Formula  Space group  Case  Method  Density [g/cm^3]  Mean nearest-neighbour (NN) spacing [Å]  Unit cell dimension a [Å]  b [Å]  Length of lattice vector c [Å]  Average distance between Ti and its 8 nearest neighbours [Å]
TiWRu6Al4  Pmmm  1 + 1 superlattice  r²SCAN  9.491  2.579  3.044  4.276  12.71  2.634